| Compound | Space group | Method | Result |
|---|---|---|---|
| Mo1 Nb1 Si6 Ti1 | P2, No. 3 | DFT-r2SCAN | conventional cell volume (Z = 1) 125.4 Å³ |
| Pd1 Se5 Y7 | Cmcm, No. 63 | r2SCAN+rVV10 | conventional cell volume (52 atoms) 1280 Å³ |
| Al4 As1 P2 Sb1 | P3m1, No. 156 | PET-OMat-S (machine-learned potential) | unit cell volume 189.1 Å³; number of formula units Z 1 |
| Ti2RhPtGa2 | P-6m2 | rVV10 | volume of the conventional unit cell (6 atoms) 92.75 Å³; volume per atom 15.46 Å³ |